DFT results

Formula, Symmetry, Method, Result
C12H32O22Yb2, P-1, r2SCAN+rVV10, splitting between the top valence band and the next same-spin band 0.00 eV; energy separation between the spin-up and spin-down valence-band maxima 0.32 eV
NaMnAs, "P4/nmm, No. 129", r²SCAN, splitting between the top valence band and the next same-spin band 0.00 eV
Rb2ZnNiF6, Fm-3m, r2SCAN+U, splitting between the top valence band and the next same-spin band 0.39 eV
Sr3CrO5, "I4/mcm, No. 140", r2SCAN+U, splitting between the top valence band and the next same-spin band 0.00 eV
Mg3Fe3(PO4)4, P1, r2SCAN+U, splitting between the top valence band and the next same-spin band 0.24 eV; energy separation between the spin-up and spin-down valence-band maxima 0.22 eV
KCu2CrCl8, P-1, r2SCAN+U+rVV10, splitting between the top valence band and the next same-spin band 0.03 eV
Ba2PbNpO6, C2/m, r²SCAN, splitting between the top valence band and the next same-spin band 0.03 eV
NaNiCo3O8, "C2/m, No. 12", r2SCAN+U, splitting between the top valence band and the next same-spin band 0.01 eV
SrEuI2F2, "P4mm, No. 99", r2SCAN+rVV10, splitting between the top valence band and the next same-spin band 0.00 eV
LiGdS2, "R-3m, No. 166", r²SCAN, splitting between the top valence band and the next same-spin band 0.10 eV
Na2Sc3Cl8, "Cm, No. 8", r²SCAN, splitting between the top valence band and the next same-spin band 0.14 eV
K2Ni(CO3)(PO4), "P21/m, No. 11", r2SCAN+U, splitting between the top valence band and the next same-spin band 0.01 eV
InWO4, P21/c, r2SCAN+U, splitting between the top valence band and the next same-spin band 0.00 eV
Rb3CuF5, "P4/mbm, No. 127", r²SCAN, splitting between the top valence band and the next same-spin band 0.00 eV; energy separation between the spin-up and spin-down valence-band maxima 0.43 eV
CuCoIrO6, "P31c, No. 159", r2SCAN+U, splitting between the top valence band and the next same-spin band 0.06 eV
FeTiO3, "Cmcm, No. 63", r2SCAN+U, splitting between the top valence band and the next same-spin band 0.00 eV